Simulation summary

Q: What does r2SCAN + SOC give for Sn₃TeSeS (P2₁/m, #11) (remark: The undoped crystal's own electrons and holes change the coefficient by 10 μV/K or more up to 10¹⁹ per cm³ at 600 K and up to 10¹⁹ at 900 K, and the second set's often at heavier doping and lower temperature too. Those values, of which some even have their sign reversed, hang on the gap, and on giving electrons and holes the same relaxation time. r2SCAN usually makes a gap too narrow. HSE06 gives these bands a gap of 0.54 eV)?
A: The intrinsic σ/τ at room temperature is 0.0017 ×10¹⁸ per Ω m s, the intrinsic σ/τ at 600 K is 0.16 ×10¹⁸ per Ω m s and the intrinsic σ/τ at 900 K is 0.92 ×10¹⁸ per Ω m s.

Task: estimate the a dielectric-dependent hybrid + SOC result for LaₓY₁₋ₓScO₃ (x = 0.5)/SrGeO₃, coherently strained to (001)-oriented SrTiO₃ (remark: this method failed a lab check: barrier for electrons).
Answer: conduction-band offset (SrGeO₃ minus La₀.₅Y₀.₅ScO₃) -4.200 eV

Q: What does DFT-r2SCAN give for V₂Pt₉Ga (P4/mmm, #123)?
A: The shear modulus G is 96.0 GPa, the E is 255 GPa, the ν is 0.33, the crystallographic density Dx is 18 g/cc, the bulk modulus of elasticity is 249 GPa and the universal anisotropy index (5G_V/GR + KV/KR − 6) is 0.17.

Task: estimate the r2SCAN+rVV10 result for Rb2HgTeSe (P21/m).
Answer: heat of formation -0.92 eV atom⁻¹

Q: What does DFT-PBEsol give for Ir₃Co₄ (Immm, #71) (under 3 GPa)?
A: The d_max from Co to its first coordination shell is 2.599 angstrom and the volumetric strain is -0.984 %.

Q: What does r2SCAN+rVV10 give for BiO(HCO3) (C2/m)?
A: The crystallographic density Dx is 6.20 g/cc, the ΔE vs. competing phases is 19 meV/atom and the E_coh is 4.81 eV atom⁻¹.

Task: estimate the r2SCAN + SOC result for negative charge carriers (e⁻) in SnGeO₃ (R-3, #148).
Answer: Seebeck coefficient α for a doping density of 1e+18/cm³ at 600 K -699 uV/K, Seebeck coefficient α for a doping density of 1e+19/cm³ at 600 K -501 uV/K, Seebeck coefficient α for a doping density of 1e+20/cm³ at 600 K -303 uV/K and Seebeck coefficient α for a doping density of 1e+21/cm³ at 600 K -111 uV/K

Q: What does SCAN give for ordered GeSe₀.₂₅Te₀.₇₅ (Cm, #8)?
A: The theoretical bandgap energy is 0.55 eV.

Q: What does PET-OMat-S (machine-learned potential) give for a neutral Mg-on-Pt antisite in MgPt2Ga (P4/mmm) (32-atom cell, from the pure elements)?
A: The ΔEf is 1.18 eV.

Q: What does r2SCAN+rVV10 give for HgSbP (P3m1, #156)?
A: The bulk modulus B0 is 38 GPa.

Task: estimate the r2SCAN+rVV10 result for LiBaGaSb₂ (I-4m2, #119).
Answer: Fermi-level density of states g(EF) in the presence of SOC 0.001 per eV per atom

Task: estimate the DFT-HSE06 result for a Sc dopant on a Ga site (Sc_{Ga}) in wurtzite GaN.
Answer: net spin moment at charge 0 0 Bohr magnetons

Q: What does r2SCAN+rVV10 give for Y₃Te₂S (I4/mmm, #139)?
A: The unscreened plasma frequency is 3.90 eV, the rms electron group velocity at EF is 6.49 ×10⁵ m/s, the resistivity–mean free path product (ρλ) is 23.5 ×10⁻¹⁶ Ω m², the ωp,min is 1.06 eV, the largest principal value of ωp is 4.71 eV and the ρλ along the most favorable axis is 16.3 ×10⁻¹⁶ Ω m².

Task: estimate the r2SCAN+rVV10 result for a film of SrMg(110) on cubic ZnS(110) (remark: this method failed a lab check: work of separation).
Answer: work of separation W_sep 1.17 J m-2

Task: estimate the DFT-HSE06 result for Cs₂NaCoC₆N₆ (Fm-3m, #225).
Answer: theoretical smallest valence-to-conduction band gap at the same k-point 6.868 eV and hole eff. mass (directional harmonic avg.) 4.864 mₑ

Task: estimate the r2SCAN+rVV10 result for La2GaSb4 (P-4m2).
Answer: unsigned quadrupole coupling constant (QCC) of Ga 2.15 MHz and highest nuclear quadrupole resonance frequency of gallium 1.07 MHz

Q: What does r2SCAN+rVV10 give for AgSn₂SbTe₄ (P2/m, #10)?
A: The V/N is 29.5 A^3/atom.

Q: What does r2SCAN+rVV10 give for K₂PaTe₃ (C2/m, #12)?
A: The mean K Bader volume is 22.4 Å3, the mean Pa Bader volume is 23.9 Å3 and the mean Te Bader volume is 52.6 Å3.

Q: What does r2SCAN+rVV10 give for SnSi₅C₆ (R3, #146) (-2% strain applied along the [0001] axis)?
A: The electron effective mass m* is 0.38 mₑ.

Task: estimate the r2SCAN+rVV10 with HSE06 band edges result for the Mo self-interstitial (Moᵢ) in 3R-MoS₂ (remark: further charges may be stable).
Answer: (2+/+) thermodynamic transition level above the valence band edge 0.41 eV, (2+/+) thermodynamic transition level below the conduction band edge 1.01 eV, (+/0) thermodynamic transition level above the valence band edge 1.07 eV and donor ionization energy (+/0) 0.35 eV

Task: estimate the r2SCAN+rVV10 result for Ba₃PN (Pmc2₁, #26).
Answer: elastic modulus c44 6.6 GPa, elastic modulus c55 23.7 GPa and elastic modulus c66 19.4 GPa

Q: What does r2SCAN+rVV10 give for CsKAgP (P2₁/m, #11)?
A: The electron density-of-states effective mass is 0.52 mₑ, the effective density of states in the conduction band at room temperature is 9.3e+18 per cm³, the energy separation to the next conduction band is 0.62 eV, the hole effective mass is 3.8 mₑ, the density-of-states mass md* for holes is 7.3 mₑ and the VB effective density of states at room temperature is 4.9e+20 per cm³.

Q: What does r2SCAN+rVV10 give for C₆H₁₄Cl₂FeNO₅ (P-1, #2)?
A: The energy above the convex hull is 121 meV/atom, the E_coh is 4.29 eV atom⁻¹ and the crystallographic density Dx is 1.73 g/cc.

Task: estimate the DFT-r2SCAN result for Sr₂Al₂TiGeO₆(BO₃)₂ (R-3, #148).
Answer: shear modulus G 55 GPa and E 143 GPa